First-principles data

Sn6SSe3Te2 [C2/m]
functional: PET-MAD-S 1.6 (machine-learned potential)
conventional cell volume: 688.7 Å³
number of formula units Z: 2

Al3NAs2 [I-4m2, tetragonal]
functional: PET-OMAD-S (machine-learned potential)
conventional cell volume (Z = 2): 213.0 Å³

ordered Hf0.75Ti0.25B [Cmmm, orthorhombic]
functional: MACE-MPA-0 (machine-learned potential)
conventional cell volume: 219.0 Å³
number of atoms in the cell: 16

ZrTe5 [Cmcm]
functional: DFT-LDA
conventional cell volume (Z = 4): 776.8 Å³

KClF6 [R-3m]
functional: r²SCAN
conventional cell volume (hexagonal axes, Z = 3): 355.4 Å³

BaFe2Se3 [Amm2]
functional: r2SCAN+rVV10
conventional cell volume (Z = 4): 593.0 Å³
volume per atom: 24.71 Å³

GeHfN2O [Cm]
functional: SevenNet-l3i5 (machine-learned potential)
conventional cell volume: 320.8 Å³
number of formula units Z: 4
volume per atom: 16.04 Å³

Cu2TlCsCl4 [I222, orthorhombic]
functional: r2SCAN+SOC
conventional cell volume: 490.0 Å³
number of atoms in the cell: 16
volume per atom: 30.63 Å³

WSiO4 [I41md, tetragonal]
functional: GGA-PBEsol
conventional cell volume (Z = 4): 225.4 Å³

Al4Ga3La [P4/mmm, tetragonal]
functional: r²SCAN
conventional cell volume: 158.8 Å³
number of atoms in the cell: 8

cubic SrZrO3 [Pm-3m]
functional: rigid-ion Morse (force field)
conventional cell volume (Z = 1): 71.92 Å³

SnHgNa2Te4 [I-42m, tetragonal]
functional: HSE
conventional cell volume: 505.3 Å³
number of formula units Z: 2

C2N2S2Se [Pnma, orthorhombic]
functional: rVV10
conventional cell volume: 535.9 Å³
number of formula units Z: 4
volume per atom: 19.14 Å³

Sn8AuNi [C222, orthorhombic]
functional: r²SCAN
conventional cell volume (Z = 2): 480.0 Å³

In2Al3Sb5 [R3m]
functional: GGA-PBEsol
conventional cell volume (hexagonal axes): 937.4 Å³
number of formula units Z: 3

AlInNb2O8 [P2]
functional: SevenNet-l3i5+D3(BJ) (machine-learned potential)
conventional cell volume: 136.0 Å³
number of formula units Z: 1
volume per atom: 11.34 Å³